When the Ta-Cr-Pd compound Ta2CrPd9 (No. 123) is calculated with MVS (remark: another spin order may be lower), the magnetic moment is 4.3 μB/formula unit.